Simulation summary

Formula & Space group & System & Functional & c-axis lattice thermal conductivity at room temperature from the Boltzmann transport equation with HSE06 [W/m-K] \\
\hline
AlC2P & I-42d, #122 & temperature: 300 & DFT-HSE06 & 234.77 \\
LiBO2 & I-42d & temperature: 300 & DFT-HSE06 & 38.12 \\
Ga2GeTe & I-42d, #122 & temperature: 300 & DFT-HSE06 & 8.80 \\